We ran r²SCAN+rVV10, with independent particles on AsBaBiZn (I4/mmm) and found that its Im(ñ) of the film at 193 nm is 2.06 and its real part of the film's complex refractive index at 193 nm is 1.02.
When Ag4Au5Ga2 (Pbam) is calculated with r²SCAN, with independent particles, the Im(ñ) of the film at 193 nm is 1.35 and the real part of the film's complex refractive index at 193 nm is 1.41.
We ran r²SCAN, with independent particles on Fe8Zn (I4/mmm) and found that its Im(ñ) of the film at 193 nm is 1.27 and its real part of the film's complex refractive index at 193 nm is 1.24.
We ran r²SCAN, with independent particles on CGaPr (C2/m) and found that its Im(ñ) of the film at 193 nm is 1.82, its real part of the film's complex refractive index at 193 nm is 1.57 and its film thickness required to reach an optical density of 3 at 193 nm is 60 nm.
When Al3Hf2Ir (P21/m) is calculated with r²SCAN, with independent particles, the Im(ñ) of the film at 193 nm is 2.44, the real part of the film's complex refractive index at 193 nm is 1.62 and the film thickness required to reach an optical density of 3 at 193 nm is 44 nm.